DFT results

| Crystal | Space group | Method | Result |
|---|---|---|---|
| Co2 Ge2 La1 Mg1 | P4mm | r2SCAN meta-GGA | volume of the unit cell 111.4 Å³; number of formula units Z 1; volume per atom 18.56 Å³ |
| Se2 Si1 | P3̄m1 | r2SCAN+D3(BJ) | volume of the unit cell 64.47 Å³; number of formula units Z 1 |
| Ag2 Cs1 K1 S4 Zr1 | P2 | PET-OMat-S (machine-learned potential) | volume of the unit cell (Z = 1) 262.4 Å³ |
| Ga1 In1 P2 | Cm | MACE-MPA-0 (machine-learned potential) | volume of the unit cell 191.1 Å³; number of formula units Z 2 |
| C1 Ca1 N2 | R3̄m | r2SCAN meta-GGA | volume of the unit cell (hexagonal axes, 12 atoms) 173.8 Å³ |
| ordered Al₀.₅Ga₁.₅O₃ | Cm | WC | volume of the unit cell 207.0 Å³; number of atoms in the cell 20 |
| As3SeS2Cl3 | R3 | MACE-MPA-0+D3(BJ) (machine-learned potential) | volume of the unit cell (hexagonal axes) 677.9 Å³; number of atoms in the cell 27 |
| Co8 Ir1 Rh5 | C2 | MACE-MPA-0 (machine-learned potential) | volume of the unit cell (28 atoms) 354.0 Å³ |
| Mo3 Se4 | P6₃/m | r2SCAN+rVV10 | volume of the unit cell 285.5 Å³; number of formula units Z 2 |
| Be1 Co4 Fe3 | Im3̄m | DFT (PBE) | volume of the unit cell 174.2 Å³; number of formula units Z 2; volume per atom 10.89 Å³ |
| Ba1 O6 Sb2 | P3̄1m | r2SCAN+rVV10 | volume of the unit cell 140.8 Å³; number of formula units Z 1; volume per atom 15.64 Å³ |
| Au1 Cu1 O2 | R3̄m | DFT (PBE) | volume of the unit cell (hexagonal axes, Z = 3) 176.6 Å³ |
| YAuSi | P63/mmc | r2SCAN meta-GGA | volume of the unit cell 124.0 Å³; number of atoms in the cell 6 |
| kesterite Cu₂ZnSiSe₄ | - | DFT (PBEsol) | volume of the unit cell (16 atoms) 333.6 Å³ |
| K1 Se1 Te1 Y1 | R3m | r2SCAN+rVV10 | volume of the unit cell (hexagonal axes) 379.3 Å³; number of atoms in the cell 12 |
| B4 O7 Sr1 | Pmn2₁ | DFT (PBEsol) | volume of the unit cell (Z = 2) 200.6 Å³ |